HSE06+D3(BJ) run on orthorhombic benzene (C₆H₆), biaxially strained by +0.75% in the (010) plane finished: electron effective mass = 1.67 m₀
r2SCAN run on sodium nickel hydride Na₂NiH₅ (space group P4/mmm, No. 123) finished: solar absorptance at zero transmittance = 59 %, energy width ΔE of the hyperbolic window = 2.67 eV, mean ε2 over 800–2500 nm (interband only, no Drude term) = 0.00
r²SCAN+U run on Ag2Mn3(P2O7)2 (space group P-1) finished: K0 = 101 GPa
r²SCAN+rVV10 run on Pt(NO3)2 (space group P21/c) finished: mean atomic volume = 12 Å^3/atom